compound & symmetry & method & result \\
\hline
marcasite-type OsAs2 & - & r2SCAN+rVV10 & volume of the conventional unit cell 101.5 Å³; number of formula units Z 2; volume per atom 16.91 Å³ \\
BaPbZn2O2S2 & P3m1 & r2SCAN+rVV10 & volume of the conventional unit cell 160.9 Å³; number of atoms in the cell 8 \\